Crystal & Symmetry & Method & Volume [Å³ per atom] \\
\hline
Ca2UN3 & Immm & r2SCAN & 14.8 \\